Compound & Space group & Theory & Result \\
\hline
Ti2CaF10 & C2 & r²SCAN & P_s 4.0 μC/cm²; upper bound on the polarization switching barrier 2.1 meV per atom; potential-well depth of the polar phase (upper limit) 2.1 meV per atom; intrinsic coercive field E_c (upper bound) 9.5 MV/cm; energy of the nonpolar reference structure relative to the polar phase 2.1 meV per atom \\
LaV(PO4)2 & C2 & r2SCAN+U & P_s 12.1 μC/cm²; upper bound on the polarization switching barrier 1.8 meV per atom \\
alpha-vanadium pentoxide & - & r2SCAN+rVV10 & P_s 0.0 μC/cm² \\
V2Zn4O9 & P2_1 & r²SCAN & P_s 13.9 μC/cm²; upper bound on the polarization switching barrier 7.3 meV per atom; potential-well depth of the polar phase (upper limit) 5.0 meV per atom; intrinsic coercive field E_c (upper bound) 24.6 MV/cm; energy of the nonpolar reference structure relative to the polar phase 5.1 meV per atom \\